Computed values

BaLaAgSeS2 [Cmcm], electrons
functional: HSE06+SOC
Seebeck coefficient at 300 K (doping 1e+18 per cm³): -475 μV/K
Seebeck coefficient at 300 K (doping 1e+19 per cm³): -279 μV/K
Seebeck coefficient at 300 K (doping 1e+20 per cm³): -109 μV/K
Seebeck coefficient at 300 K (doping 1e+21 per cm³): -27 μV/K

copper tin phosphide (Cu4SnP10) [R3m, No. 160], electrons
functional: HSE06+SOC
Seebeck coefficient at 300 K (doping 1e+18 per cm³): -317 μV/K
Seebeck coefficient at 300 K (doping 1e+19 per cm³): -163 μV/K
Seebeck coefficient at 300 K (doping 1e+20 per cm³): -84 μV/K
Seebeck coefficient at 300 K (doping 1e+21 per cm³): -35 μV/K

Ba2ZnBi2 intermetallic [Ibam, No. 72], electrons
functional: r2SCAN+SOC
remark: The undoped crystal's own electrons and holes change the coefficient by 10 μV/K or more up to 10²⁰ per cm³ at 300 K, up to 10²⁰ at 600 K and up to 10²¹ at 900 K, and the second set's often at heavier doping and lower temperature too. Those values, of which some even have their sign reversed, hang on the overlap, and on giving electrons and holes the same relaxation time. r2SCAN can close a real gap. HSE06 gives these bands no gap
Seebeck coefficient at 300 K (doping 1e+18 per cm³): 12 μV/K
Seebeck coefficient at 300 K (doping 1e+19 per cm³): 8 μV/K
Seebeck coefficient at 300 K (doping 1e+20 per cm³): -28 μV/K
Seebeck coefficient at 300 K (doping 1e+21 per cm³): -40 μV/K

cubic double perovskite barium bismuthate, electrons
functional: r2SCAN+SOC
remark: The undoped crystal's own electrons and holes change the coefficient by 10 μV/K or more up to 10²⁰ per cm³ at 300 K, up to 10²⁰ at 600 K and up to 10²⁰ at 900 K, and the second set's often at heavier doping and lower temperature too. Those values, of which some even have their sign reversed, hang on the overlap, and on giving electrons and holes the same relaxation time. r2SCAN can close a real gap. HSE06 gives these bands a gap of 0.26 eV
Seebeck coefficient at 300 K (doping 1e+18 per cm³): 15 μV/K
Seebeck coefficient at 300 K (doping 1e+19 per cm³): 9 μV/K
Seebeck coefficient at 300 K (doping 1e+20 per cm³): -46 μV/K
Seebeck coefficient at 300 K (doping 1e+21 per cm³): -18 μV/K